Computed values

Formula  Space group  Case  observed  Theory  Remark  Result
Y2SbSe  Pmmn, #59  -  -  r2SCAN+rVV10  -  mean energy of the filled selenium 4p states measured from the Fermi level -5.08 eV
Sc4As3Te  P6_3/mmc, #194  -  -  r2SCAN  -  K_0 85 GPa
Ga-1212 (Sr2PrCu2GaO7)  -  -  -  r2SCAN  -  Neel point ignoring 4f magnetism 193 K; mean-field ordering temperature excluding 4f moments 349 K; Curie–Weiss temperature excluding 4f moments -315 K; magnon bandwidth 406 meV; highest magnon speed 130 km/s
HgGe3Si4As2  P-3m1, #164  -  -  r2SCAN+rVV10  -  enthalpy of formation 0.0 eV/atom
InUBr6  C2/m  -  -  r2SCAN+rVV10  -  formation energy relative to the convex hull 131 meV/atom; cohesive energy (E_coh) 3.45 eV/atom; ρ 4.82 g/cm³; formation energy per atom including spin-orbit coupling -1.270 eV/atom
breyite (calcium metasilicate)  -  -  formation enthalpy -1630 kJ/mol (wollastonite, 298 K, derived from reaction equilibria, phase equilibrium experiments)  the RPA on formation and cohesion (on r2SCAN's orbitals)  -  E_coh (RPA) 5.98 eV/atom; formation energy E_f at the RPA level -3.30 eV/atom
NbAsP  P2/c, #13  -  -  r2SCAN  -  enthalpy of formation -0.7 eV/atom
Cu4Ni2SiGeO10  Cm, #8  uniaxially strained by +1.5% along [001]  -  PET-OMat-S (machine-learned potential)  -  E_strain 1.520 meV/atom; applied uniaxial stress (σ > 0 for tension) 2.706 GPa
Fm-3m Cu (100) grown on Fm-3m Al (100)  -  -  -  r2SCAN+rVV10  -  ideal work of separation 3.21 J/m²; shortest distance across the interface 2.41 angstrom; contact potential difference Φ(Cu) − Φ(Al) 0.275 eV
γ′-TiCo3  -  ε_biax = +0.75% in the (001) plane  -  MEAM (force field)  -  min. optical phonon freq. at Γ (imag. as negative) 170.3 1/cm
Ca (111) on C (001) (diamond structure)  -  -  -  r2SCAN+rVV10  this method failed its lab check  ideal work of separation 2.97 J/m²; work of adhesion (lesser of the work of separation and twice the metal surface energy) 1.12 J/m²; contact angle (CA) 0 °
Zr-Ti-Co compound ZrTiCo2  Fm-3m, #225  ε_biax = -2.4% in the (111) plane  -  EAM (force field)  -  mean atomic volume 15 Å³/atom
SnS2 (tin disulfide)  P4_2/nmc, #137  -  -  r2SCAN+rVV10  -  exfoliation energy 17.5 meV Å⁻²; depth of the highest occupied state below the vacuum level in an isolated layer 6.38 eV; net magnetic moment per unit area of a freestanding monolayer 0 μB per nm²; calculated offset of the lowest direct gap above the band gap E_g in a free-standing single layer 0.29 eV; calculated band gap increase from bulk to freestanding monolayer 0.59 eV
rubidium osmium niobium oxide (RbOsNbO6)  Cm, #8  -  -  r2SCAN shifted to the HSE06 gap  -  refractive index for 589 nm light polarised parallel to the b-axis 2.58; refractive index nearly perpendicular to (100) at a wavelength of 589 nm 2.61; refractive index at 589 nm at 4° to the c axis 5.60
Mg-Nb-Rh-Ir compound MgNbRhIr  F-43m, #216  -  -  r2SCAN  -  ε_2^inter(0.5 eV) 87; ε_2^inter(0.75 eV) 44; ε_2^inter(1 eV) 17; ε_2^inter(1.25 eV) 15; ε_2^inter(1.5 eV) 19; ε_2^inter(2 eV) 19
CdI2-type TiCl2  P-3m1  -  a = 3.561, c = 5.875 Å  HSE06+D3  it relaxed far from the starting structure  length of lattice vector a 3.615 angstrom; c 5.704 angstrom
C13H11Cl2N2Sb  P21/m  -  -  r2SCAN+rVV10  -  ⟨q_Bader⟩(N) -1.37 e; ⟨q_Bader⟩(H) 0.09 e; ⟨q_Bader⟩(C) 0.12 e; ⟨q_Bader⟩(Sb) 1.54 e; ⟨q_Bader⟩(Cl) -0.70 e
strontium lanthanum ruthenium oxide (SrLa2RuO6)  R-3, #148  neutral O vacancy (VO), supercell of 30 atoms  -  HSE12s  -  calculated widest gap in the density of states around E_F 2.225 eV; calculated E_LUMO − E_HOMO 2.225 eV; net spin magnetisation per cell 4 μ_B; maximum local spin moment 1.687 μ_B
Sr-Ni-Zn compound SrNi6Zn6  Immm, #71  -  -  r2SCAN  -  mean atomic volume 14 Å³/atom
PdNi7  Fm-3m  -  -  r2SCAN  -  electronic density of states near the Fermi level (within about 0.4 eV) 1.155 states/eV per atom; maximum local spin moment 0.801 μ_B
Au-Be compound Au2Be  I4/mmm, #139  (103) surface plane, top layer Au, then Be  -  r2SCAN  -  shift of the outer Au atoms toward the vacuum, relative to the slab midplane -0.01 angstrom
sodium manganese vanadium fluoride (NaMn2VF8)  Cmmm, #65  -  -  r2SCAN+U  -  V_zz at the Na nucleus -1.56 ×10²¹ V/m²; EFG asymmetry parameter η at the Na site 0.75; absolute value of the nuclear quadrupole coupling constant of sodium 3.92 MHz; position of the highest-frequency peak in the sodium NQR spectrum 2.14 MHz; V_zz at the Mn nucleus -2.56 ×10²¹ V/m²; EFG asymmetry parameter η at the Mn site 0.16
LuZnPO  R-3m, #166  -  -  r2SCAN  -  square root of the c-axis mean-square displacement (MSD) of Lu at 298 K 0.068 angstrom; rms displacement of Lu perpendicular to c at 298 K 0.069 angstrom; square root of the c-axis mean-square displacement (MSD) of Zn at 298 K 0.102 angstrom; rms displacement of Zn perpendicular to c at 298 K 0.087 angstrom; square root of the c-axis mean-square displacement (MSD) of P at 298 K 0.077 angstrom; rms displacement of P perpendicular to c at 298 K 0.077 angstrom
C30H30ClNO6S  P1, #1  -  -  HSE06  -  calculated E_g^dir 3.67 eV; calculated band gap including spin-orbit coupling 3.66 eV